1. MgPdBi in F-43m: DFT-LDA cell volume 258.7 Å³, number of formula units Z 4, volume per atom 21.56 Å³
2. ordered Sr0.5Ca0.5AuAl in P-3m1: r2SCAN meta-GGA unit cell volume (6 atoms) 142.7 Å³, volume per atom 23.79 Å³
3. TiAg6Al5 in Cmmm: SevenNet-0 (machine-learned potential) cell volume V (Z = 2) 406.0 Å³
4. KTlTe in Pnma: r²SCAN+rVV10 cell volume V (Z = 4) 442.3 Å³
5. Li4SnSiO6 in C2: r2SCAN meta-GGA volume of the conventional unit cell 211.2 Å³, number of formula units Z 2
6. Ti2CuAl in I4/mmm: DFT (PBEsol) volume of the conventional unit cell 117.4 Å³, number of atoms in the cell 8
7. B8 BeSe: HSE06 hybrid DFT cell volume V (Z = 2) 58.40 Å³
8. HfNbWAl9 in Fmm2: rev-vdW-DF2 unit cell volume (Z = 4) 763.3 Å³
9. Ca6AlSnO2 in Fm-3m: DFT (PBEsol) volume of the conventional unit cell 871.2 Å³, number of atoms in the cell 40, volume per atom 21.78 Å³
10. BaZnInGa2 in Imm2: r2SCAN meta-GGA unit cell volume (10 atoms) 238.0 Å³
11. B20 CoSi: SevenNet-l3i5 (machine-learned potential) volume of the conventional unit cell 87.00 Å³, number of formula units Z 4
12. Cu2CdSiS2Te2 in C2: DFT-LDA unit cell volume (Z = 2) 356.3 Å³
13. Sc3AlO in Pm-3m: DFT (PBEsol) volume of the conventional unit cell (5 atoms) 81.85 Å³, volume per atom 16.37 Å³
14. Ta5Pt in Cmmm: EAM (force field) unit cell volume (Z = 2) 214.6 Å³
15. Rh2Ni2Mg3In in Fmmm: MS-PBEl cell volume (32 atoms) 471.7 Å³
16. InF3 in R-3c: DFT-LDA cell volume V (hexagonal axes, 24 atoms) 319.1 Å³
17. Cd5SSeTe3 in R3m: optB88-vdW cell volume (hexagonal axes) 972.4 Å³, number of formula units Z 3
18. NaMo3O9 in P6/mmm: DFT (PBEsol) unit-cell volume 178.8 Å³, number of formula units Z 1
19. tetragonal KSbF6 in P42/mcm: DFT (PBE) unit cell volume (16 atoms) 285.8 Å³
20. K4Y3ScSe8 in R-3m: r²SCAN+rVV10 conventional cell volume (hexagonal axes) 1337 Å³, number of formula units Z 3
21. Hf2CN in R-3m: r2SCAN meta-GGA unit-cell volume (hexagonal axes) 144.7 Å³, number of atoms in the cell 12, volume per atom 12.06 Å³
22. ordered Mg0.5Zn0.5O in Pmn21: MACE-MPA-0 (machine-learned potential) volume of the unit cell 98.05 Å³, number of atoms in the cell 8
23. RaZr4S8 in R-3m: r2SCAN meta-GGA unit-cell volume (hexagonal axes, Z = 3) 1092 Å³
24. BaMgSc2Al2Si2O12 in C2: r2SCAN meta-GGA unit cell volume (Z = 2) 502.8 Å³, volume per atom 12.57 Å³